First-principles data

r²SCAN+U gives CrAcBaO$_{4}$ [No. 107] a largest spin moment within a sphere of 2.39 μB.
r²SCAN+U gives MnCaSr$_{3}$O$_{6}$ [No. 167] a largest spin moment within a sphere of 2.67 μB, a mean spin splitting in the top 1 eV of filled states of 0.007 eV, a mean spin splitting in the bottom 1 eV of empty states of 0.002 eV and a best other order less best altermagnet of 0.8 meV per magnetic atom.